Computed values

1. Ag2S (No. 63): PBE unit-cell volume 251.8 Å³, number of formula units Z 4
2. ScGe2TaO6 (No. 38): MS1 unit-cell volume (20 atoms) 274.0 Å³
3. B1 CdS: PBE unit cell volume (Z = 4) 167.7 Å³
4. Pb (Fm-3m): rev-vdW-DF2 volume of the unit cell (4 atoms) 124.6 Å³, volume per atom 31.16 Å³
5. Sr3LaPd4As4 (No. 12): r2SCAN unit-cell volume 560.0 Å³, number of atoms in the cell 24
6. Ru3Co2 (No. 164): PBE volume of the unit cell (5 atoms) 68.88 Å³
7. Sn7STe6 (No. 12): PET-OMAD-S (machine-learned potential) volume of the conventional unit cell 834.9 Å³, number of atoms in the cell 28
8. PbMgSnTe3 (No. 44): r2SCAN unit cell volume (Z = 2) 376.9 Å³
9. GaAl3S6 (No. 8): SevenNet-0 (machine-learned potential) unit cell volume 384.1 Å³, number of formula units Z 2
10. Tl2Cd2(SO4)3 (No. 198): vdW-DF2 cell volume V (76 atoms) 1211 Å³, volume per atom 15.93 Å³
11. CuNiAl12 (R-3): r2SCAN conventional cell volume (hexagonal axes) 628.3 Å³, number of formula units Z 3
12. LiC2HO2 (P-1): PBEsol cell volume (Z = 2) 116.4 Å³
13. Ru5Ir3B4 (P-6m2): r2SCAN volume of the unit cell 137.3 Å³, number of atoms in the cell 12
14. LaOsGe3 (No. 107): r2SCAN+rVV10 unit cell volume (Z = 2) 199.5 Å³
15. Hg3AlCl4 (No. 2): r2SCAN+D4 volume of the conventional unit cell (16 atoms) 439.2 Å³
16. Cs2IBr (P4/mmm): MS2 volume of the conventional unit cell 181.3 Å³, number of atoms in the cell 4